DFT results

Task: estimate the r²SCAN result for Ir3Si(110) [No. 140] (a half-occupied layer of Ir termination above Ir).
Answer: surface energy per unit area 2.79 J/m2

Task: estimate the r2SCAN with spin–orbit coupling result for Ta2FeCo3 [No. 166].
Answer: μ₀M_spin 1.09 T

Q: What does r2SCAN+U give for MgMnGeO4 [No. 74]?
A: The main component Vzz of the EFG tensor at Mg is -0.97 ×10²¹ V/m², the EFG asymmetry parameter η at the Mg site is 0.11, the magnitude of the Mg quadrupole coupling constant is 4.68 MHz, the highest ν_NQR(Mg) is 1.40 MHz, the main component Vzz of the EFG tensor at Mn is 5.44 ×10²¹ V/m² and the EFG asymmetry parameter η at the Mn site is 0.25.

Task: estimate the r²SCAN result for LaTh3N4 [No. 65].
Answer: DOS(EF) (with SOC) 0.37 per eV per atom